First-principles data

Calculations on Bi2 Ge1 Pd8 (space group C2/m) with r²SCAN yield an atomic volume of 17.0 Å³ per atom.

Calculations on Cr1 N3 Sr1 (space group Cmcm) with r²SCAN yield an unsigned quadrupole coupling constant (QCC) of Cr of 8.46 MHz and a highest NQR transition frequency for Cr of 4.25 MHz.

With PET-OMat-S (machine-learned potential), we obtain for Al1 Mo3 W2 (space group P4/mmm) a bulk elastic modulus of 225 GPa.

With r²SCAN, we obtain for Al4 Au1 Ru3 (space group Pmmm) an electronic DOS at the Fermi energy of 0.19 per eV per atom.

With r²SCAN, we obtain for an Ag1 Al3(221) slab (space group Pm3̄m) a surface energy of 0.69 J/m².

Calculations on half-Heusler ZrPdSn (at a temperature of 600 K) with r²SCAN yield a median free path ℓ of the phonons that carry heat of 22 nm, a median heat-carrier speed of 2.5 km s⁻¹ and a median τ of heat-carrying phonons of 8.0 ps.

Calculations on PbSn2MgTe4 (space group Pmm2) with PET-OMAD-S (machine-learned potential) yield a VRH shear modulus G of 22.72 GPa, a modulus of elasticity (Hill average) of 57.91 GPa, a Poisson's ratio νH in the Hill approximation of 0.274, a vL (polycrystal) of 3.311 km s⁻¹, a vt (polycrystal) of 1.847 km s⁻¹ and a Debye temperature from elastic constants of 195.9 K.

With r²SCAN, we obtain for Er1 Fe6 Ga6 (space group Immm) a ρλ figure of merit along the worst transport axis of 29.1 ×10⁻¹⁶ Ω m² and a spin polarization P of the electric current of 68 %.

With r²SCAN, we obtain for Rh1 Si3 Sr2 (space group Fmmm) a strontium 4d density of states at the Fermi energy per eV per strontium atom of 0.33, a rhodium 4d density of states at the Fermi energy per eV per rhodium atom of 0.71 and a silicon 3p density of states at the Fermi energy per eV per silicon atom of 0.45.

With WC, we obtain for Au1 K3 Se2 (space group R3̄c) (remark: doubtful: it includes the strain energy of another functional's geometry) a formation energy of -0.94 eV per atom.

With r2SCAN+rVV10, against HSE06's band edges, we obtain for a Hᵢ center in Ag1 Cu2 Ta1 Te4 (space group P4̄2m) a donor ionisation energy (EC − ED) of 1.27 eV, an acceptor level above the VBM of 0.84 eV, a deepest defect transition level, from the nearer of the VBM and CBM of 0.83 eV and an E_f(H_i⁺, EF = E_VBM) of 1.40 eV.

With GGA-PBEsol, we obtain for a Co1 Pd2 Ti1(221) slab (space group P4/mmm) an electron work function of 4.55 eV.

Calculations on dolomite-type MnSn(BO₃)₂ with r2SCAN+U and HSE06 yield a static dielectric constant of 9.1.

Calculations on Mg5 Zr3 (space group Cmmm) with r²SCAN yield a mean Bader effective charge QB of Mg of 1.04 e and a mean Bader effective charge QB of Zr of -1.73 e.

Calculations on the 193Ir Mössbauer spectrum of LuIrZn4 (space group F-43m) with r²SCAN yield an Ir Mössbauer shift δ (w.r.t. Ir metal) of -1.25 mm/s and a ΔEQ(Ir) of 0.00 mm/s.

Calculations on Y2BeAlBO7 (space group P21) with r²SCAN yield a shear modulus G of 95 GPa and an E of 241 GPa.